Calculated properties

Formula, Space group, Method, DOS at the Fermi level [per eV per atom]
FeIr, "C2/m, No. 12", r2SCAN, 0.74
Heusler Co₂FeSi, -, r2SCAN, 0.17
La₃PdO, "Pnma, No. 62", r2SCAN, 0.74
MnPd₅Sn, "P4/mmm, No. 123", r2SCAN, 0.41
α-Ce₂S₃, "Pnma, No. 62", r2SCAN, 0.19
Sc5Si2Bi2, Cmce, r2SCAN, 0.57
Ca₂La₂Co, "P4/mmm, No. 123", r2SCAN, 0.88
Ni2Cu6Au, R-3m, r2SCAN, 0.41
BaCaRh₂N₂, "P4̄m2, No. 115", r2SCAN, 0.37
Rb₈Tl₁₁, "R3̄c, No. 167", r2SCAN, 0.22
Rb₃Ce₂MgS₆, "C2/m, No. 12", r2SCAN+rVV10, 0.88
Sc₂V₄Zn₃N₃, "C2/c, No. 15", r2SCAN, 0.52
Y₂RhIrIn₄, "Amm2, No. 38", r2SCAN, 0.55
Mg₄Ag₅Ga₂, "C2/m, No. 12", r2SCAN, 0.25
Sc₂HfNiIr₂Al₃, "Amm2, No. 38", r2SCAN, 0.60
MgPt2In3, Pmc21, r2SCAN, 0.25